DFT results

| Compound | Symmetry | Method | Remark | Result |
|---|---|---|---|---|
| calcium chromium oxide (Ca₃Cr₂O₇) | Cmc2₁, No. 36 | r2SCAN | - | volume of the conventional unit cell (Z = 4) 539.0 Å³; volume per atom 11.23 Å³ |
| Sc3TaO7 | C2221 | PBEsol | - | conventional cell volume 506.3 Å³; number of atoms in the cell 44 |
| barium mercury antimonide (BaHg₄Sb₂) | C2/m, No. 12 | N12 | - | conventional cell volume (Z = 2) 394.0 Å³; volume per atom 28.14 Å³ |
| Ba₂PtGa intermetallic | R3m, No. 160 | r2SCAN+rVV10 | - | volume of the conventional unit cell (hexagonal axes, 12 atoms) 454.8 Å³ |
| WC-type molybdenum phosphide | - | PBE | - | unit cell volume (Z = 1) 29.11 Å³ |
| manganese aluminum bromide (MnAlBr₅) | C2/c, No. 15 | r2SCAN+U+rVV10 | - | unit cell volume 866.3 Å³; number of formula units Z 4; volume per atom 30.94 Å³ |
| LaIrGeO | P4/nmm, No. 129 | r2SCAN | - | conventional cell volume 148.4 Å³; number of formula units Z 2 |
| MgZr4Co5 | P4/mmm | LDA | doubtful | unit cell volume 146.1 Å³; number of formula units Z 1 |
| Zr₂NiGa intermetallic | P4/mmm, No. 123 | r2SCAN | - | conventional cell volume (4 atoms) 69.46 Å³; volume per atom 17.37 Å³ |
| potassium lanthanum strontium fluoride (KLaSrF₆) | P3, No. 143 | r2SCAN | doubtful | cell volume V (Z = 1) 136.7 Å³ |
| BaNbAs₂O₈ | P3̄m1, No. 164 | PBEsol | - | unit cell volume 193.6 Å³; number of atoms in the cell 12 |
| PS₂ | C2/m, No. 12 | r2SCAN+D3(BJ) | - | cell volume 228.2 Å³; number of atoms in the cell 12; volume per atom 19.02 Å³ |
| Mo₂CGe | R3m, No. 160 | PBEsol | - | unit cell volume (hexagonal axes) 155.7 Å³; number of formula units Z 3 |
| Sc2RuAg2 | I4/mmm | PET-OMat-S (machine-learned potential) | - | unit cell volume 180.9 Å³; number of atoms in the cell 10; volume per atom 18.09 Å³ |
| yttrium gallium oxide (YGaO₃) | Imma, No. 74 | SevenNet-0+D3(BJ) (machine-learned potential) | - | unit cell volume (20 atoms) 224.5 Å³; volume per atom 11.23 Å³ |
| villiaumite (sodium fluoride) | - | PET-MAD-S 1.6 (machine-learned potential) | - | cell volume 97.17 Å³; number of formula units Z 4 |